DFT results

Compound, Space group, Functional, Remark, RPBE energy barrier for N2 dissociation from the molecularly adsorbed state [eV], "Activation barrier Ea for dissociating gaseous N2 on the surface, calculated with the RPBE functional [eV]", RPBE energy of N2 fragments coadsorbed on neighboring sites [eV], RPBE transition-state energy for N2 dissociation [eV]
Th5PSe4(001), I4/mmm, RPBE, "on the second side of (001), next to Th", 0.90, 0.48, -1.31, 0.48